Crystal & Symmetry & System & Theory & Remark & (PF/τ)_max (300 K) [×10¹⁰ W/(m K² s)] & (PF/τ)_max (600 K) [×10¹⁰ W/(m K² s)] & (PF/τ)_max (900 K) [×10¹⁰ W/(m K² s)] \\
\hline
Na2CuAs & Cmcm & electrons & r²SCAN+SOC & The undoped crystal's own electrons and holes change the coefficient by 10 μV/K or more up to 10¹⁸ per cm³ at 900 K, and the second set's often at heavier doping and lower temperature too. Those values hang on the gap, and on giving electrons and holes the same relaxation time. r2SCAN usually makes a gap too narrow. HSE06 gives these bands a gap of 1.27 eV & 9.4 & 32 & 58 \\
ordered Ga0.125Al0.875N & Cm & holes & HSE06+SOC & - & 8.5 & 31 & 53 \\
ordered Cd0.5Zn0.5Se & R3m & electrons & r²SCAN+SOC & - & 1.3 & 3.6 & 6.5 \\
Ca11Si4O18S & I4/mmm & electrons & r²SCAN+SOC & - & 2.8 & 7.7 & 14 \\